Simulation summary

Task: estimate the DFT-r2SCAN result for AlScZn4 in C2/m.
Answer: atomic volume 16 A^3/atom